Computed values

When Sb33In11Se56 glass is calculated with DFT (r2SCAN) (remark: a learned potential made the glass), the total dielectric constant (electronic + ionic) is 34.983.
When InZn4Ba5 (P4/mmm) is calculated with DFT (r2SCAN), the ⟨V_Bader⟩(Ba) is 31.3 Å^3, the ⟨V_Bader⟩(Zn) is 36.8 Å^3 and the ⟨V_Bader⟩(In) is 44.6 Å^3.